First-principles data

Within HISS+SOC, Ru3LuB [Pm-3m, no. 221] is found to have a unit cell volume of 70.10 Å³, a number of atoms in the cell of 5 and a volume per atom of 14.02 Å³.
Within LDA, Ge2SbInS5 [P3m1, no. 156] is found to have a unit cell volume (9 atoms) of 184.1 Å³.
Within PET-MAD-S 1.6 (machine-learned potential), Zn5Cd2S4Se3 [R3m, no. 160] is found to have a unit cell volume (hexagonal axes) of 943.6 Å³ and a number of formula units Z of 3.
Within PET-OMat-S (machine-learned potential), cubic perovskite VRbF3 is found to have a volume of the unit cell (Z = 1) of 77.89 Å³.